Computed values

r²SCAN+rVV10 predicts that CaBiI in P4/nmm, no. 129 has an optical transmission window width above the lowest-energy plasmon of 0.00 eV, a hyperbolic bandwidth of 2.02 eV, a CIELAB chroma of 32, a lightness L* of 73, a red–green coordinate a* of 13 and a b* (yellowness/blueness) of 29. r2SCAN predicts that Cu(OH)F in P21/c has a largest altermagnetic band splitting of 0.18 eV, a mean altermagnetic band splitting of 0.044 eV and an energy gain of the most stable altermagnetic configuration over the lowest non-altermagnetic one of 1.6 meV per magnetic atom. PBE gives cubic PbTiO3 in Pm-3m (at 16 GPa) a cell length a of 3.866 Å, a D_calc of 8.712 g cm⁻³, an average nearest-neighbor distance of 2.093 Å, a shortest Pb–X distance (X in the first shell) of 2.733 Å, a largest Pb–ligand distance in the first coordination shell of 2.733 Å and a (V − V0)/V0 of -7.492 %. When PbTiO3 (P4mm) at ambient pressure is measured, the density is 7.9 g/cm³ (single crystal). When PbTiO3 (cubic, Pm-3m) at ambient pressure is measured, a = 3.97 Å. a learned potential, harmonic, on a structure that the potential relaxed and DFT didn't gives GdOsH3 in Pm-3m, no. 221 (element: H) a minimum optical mode frequency at Γ from a machine-learning force field (MLFF, imaginary modes negative) of 98 cm-1, a highest zone-centre mode wavenumber from an ML force field neglecting LO/TO splitting of 1256 cm-1, a MLIP-predicted frequency of the softest cell-doubling mode (negative for an unstable mode) of -26 cm-1, a frequency of the most unstable phonon mode with a machine-learned interatomic potential (negative, or 0 if all modes are stable) of -26 cm-1 and a maximum phonon frequency (machine-learning potential) of 1504 cm-1.